Simulation summary

formula & symmetry & functional & result \\
\hline
Al$_{2}$PSb & #31 & vdW-DF3-opt2 & cell volume V 198.4 Å³; number of formula units Z 2 \\
Nb4Ti4Sc2NaN11 & P-3m1 & DFT-r2SCAN & unit cell volume (22 atoms) 230.1 Å³; volume per atom 10.46 Å³ \\
lead tungstate & #141 & DFT-r2SCAN & unit cell volume 416.2 Å³; number of formula units Z 4 \\
ordered TiSi$_{0.75}$Ge$_{0.25}$ & #65 & PET-OMat-S (machine-learned potential) & conventional cell volume (16 atoms) 240.9 Å³; volume per atom 15.05 Å³ \\